formula  space group  theory  remark  average altermagnetic spin splitting (HSE06) [eV]
double perovskite GdO6RuSr2  -  a test of r2SCAN's magnetic order (no splitting calculated)  not an altermagnet  0.000
Ba2Co2O5  I41/amd  a test of r2SCAN's magnetic order (no splitting calculated)  not an altermagnet  0.000
Co2O(PO4)  P4122  a study of an altermagnet's splitting in HSE06 (with r2SCAN's k-mesh correction)  from a coarse k-mesh  0.083